DFT results

Y3Cu3AlIn2 in Amm2 by AM05 (remark: doubtful: it includes the strain energy of another functional's geometry) → ΔH_mix relative to YCuIn (P6̄2m) and YCuAl (P6̄2m) 1.131 meV per atom